First-principles data

crystal  symmetry  system  functional  v_median of heat carriers along the axis of smallest κ [km/s]  median relaxation time τ of the heat carriers in the most thermally resistive direction [ps]
orthorhombic Mg1 N2 Ti1  Pnma, orthorhombic  600 K  r²SCAN  3.6  9.0